Simulation summary

CaAs (P-62m) by DFT-PBE -> magnetic moment 0.00 μB per formula unit
hexagonal PdPtSi<sub>3</sub> (P6<sub>3</sub>mc, #186) by DFT (r2SCAN) -> magnetic moment 0.00 μB per formula unit
monoclinic Ti<sub>4</sub>W (P2<sub>1</sub>/m, #11) by DFT (r2SCAN) -> magnetic moment 0.00 μB per formula unit
cubic TlMgBO<sub>3</sub> (P2<sub>1</sub>3, #198) by DFT (r2SCAN) -> magnetic moment 0.00 μB per formula unit
orthorhombic NiGe (Pnma) by DFT (r2SCAN) -> magnetic moment 0.00 μB per formula unit
trigonal PdSeS (P3m1, #156) by r2SCAN+rVV10 -> magnetic moment 0.00 μB per formula unit
tetragonal OsCuC<sub>5</sub>N<sub>6</sub>O (I4mm, #107) by PBEsol+SOC (remark: another spin order may be lower) -> magnetic moment 1.00 μB per formula unit
T2-MgAl<sub>2</sub>C<sub>2</sub> (P-3m1, #164) by r2SCANh -> magnetic moment 0.00 μB per formula unit
orthorhombic GeTa<sub>4</sub>Te<sub>4</sub> (Pbam, #55) by r2SCAN+rVV10 -> magnetic moment 0.00 μB per formula unit
cubic BaAuSi (P2<sub>1</sub>3, #198) by DFT (r2SCAN) -> magnetic moment 0.00 μB per formula unit
cubic CoFe (Pm-3m, #221) by HSE12s -> magnetic moment 5.00 μB per formula unit
Cu2TaO3 (P2/c) by DFT (r2SCAN) -> magnetic moment 0.00 μB per formula unit
DyMgNi4 (F-43m) by DFT (r2SCAN) (remark: 4f moments left out; the magnetic order is undecided) -> magnetic moment 0.23 μB per formula unit
hexagonal PdBe<sub>3</sub>Al<sub>2</sub> (P6<sub>3</sub>/mmc, #194) by DFT-PBEsol -> magnetic moment 0.00 μB per formula unit
NaZr4Al3C5Bi2 (P-6m2) by DFT (r2SCAN) -> magnetic moment 0.00 μB per formula unit
Mn2CoSn (F-43m) by DFT-PBEsol (remark: doubtful; other calculations of this phase find no net moment) -> magnetic moment 3.0 μB per formula unit
cubic Al<sub>32</sub>PN<sub>31</sub> (P-43m, #215) by DFT (r2SCAN) -> magnetic moment 0.00 μB per formula unit
monoclinic PbCoO5P (C2/c, monoclinic) by r2SCAN+U -> magnetic moment 0.00 μB per formula unit
tetragonal Sc<sub>2</sub>Ta<sub>3</sub>TiFe<sub>6</sub> (I4mm, #107) by DFT-PBEsol (remark: another spin order may be lower) -> magnetic moment 0.99 μB per formula unit
tetragonal Rh<sub>3</sub>Co<sub>5</sub> (I-4m2, #119) by rMS-RPBEl (remark: another spin order may be lower) -> magnetic moment 11.50 μB per formula unit
Ce2NbVO8 (I-4) by optB88-vdW (remark: another spin order may be lower) -> magnetic moment 2.00 μB per formula unit
cubic Cs<sub>2</sub>CuF<sub>6</sub> (Fm-3m, #225) by vdW-DF-cx -> magnetic moment 0.98 μB per formula unit
Rb2MoS3 (P-1) by r2SCAN+rVV10 -> magnetic moment 0.00 μB per formula unit
orthorhombic CsWSbO<sub>6</sub> (Ima2, #46) by DFT (r2SCAN) -> magnetic moment 0.00 μB per formula unit
monoclinic Mn<sub>2</sub>HgSeTe<sub>2</sub> (Cm, #8) by hybrid DFT (HSE06) (remark: not the ground state) -> magnetic moment 10.00 μB per formula unit
rhombohedral Sm<sub>2</sub>Mg<sub>2</sub>Zn<sub>15</sub> (R-3m, #166) by DFT (r2SCAN) (remark: 4f moments left out) -> magnetic moment 0.00 μB per formula unit
LiCuFeO4 (Imma) by DFT (r2SCAN) -> magnetic moment 0.00 μB per formula unit
monoclinic Hf<sub>3</sub>Ti<sub>2</sub>TaN<sub>6</sub> (C2/m, #12) by DFT (r2SCAN) -> magnetic moment 0.00 μB per formula unit
trigonal Ba<sub>8</sub>Pt<sub>8</sub>MoTe<sub>7</sub>O<sub>48</sub> (P312, #149) by r2SCANh -> magnetic moment 0.00 μB per formula unit
Ga3AlSb4 (P-43m) by HSE06+D3 -> magnetic moment 0.00 μB per formula unit
hexagonal gadolinium trihydroxide by DFT (r2SCAN) -> magnetic moment 0.00 μB per formula unit
CsCl-type calcia by PBE0 -> magnetic moment 0.00 μB per formula unit